First-principles data

Formula, Space group, System, Method, Remark, Result
amorphous Si62Ta38 oxide, -, -, a learned potential, -, mass density 4.005 g/cm3; number density 63.470 atoms/nm³; average cation coordination 4.449
alpha-quartz SiO2, No. 154, (Li_i + C_Si) complex, PBE0, C_Si–Li_i can rearrange into a lower defect; the host may rearrange around Li_i(-1), "binding energy ((C_Si-Li_i)[1-] formed from C_Si[0] + Li_i[1-], positive means attraction) 2.10 eV"
LiLuZnP2, P3m1, temperature: 300, "Boltzmann equation in PET-MAD, on a structure that the potential relaxed and DFT didn't", -, "ratio of coherences' conductivity κC to total lattice thermal conductivity at 300 K (Boltzmann equation, machine-learned force field) 1.05 %; four-phonon scattering rate normalized to the total rate for heat-carrying phonons at 300 K (BTE with MLP force constants) 8.3 %; phonon MFP at 50% of cumulative κL at 300 K from the Boltzmann transport equation with an MLIP 77.9 nm; lattice thermal conductivity along the a axis at 300 K from the Boltzmann transport equation with a machine learning interatomic potential 8.41 W/m·K; lattice thermal conductivity κb at 300 K from BTE calculations with an ML potential 8.41 W/m·K; phonon thermal conductivity along the c axis at 300 K from the BTE with an ML potential 6.53 W/m·K"
SiS2, No. 14, -, r2SCAN+D4, -, interlayer slip barrier per unit area 1.11 meV Å⁻²; energy barrier for interlayer sliding at the more resistant gap if two exist 1.11 meV Å⁻²